DFT results

C12H11N3O5 (space group P21, #4) by hybrid DFT (HSE06) => computed Eg 3.09 eV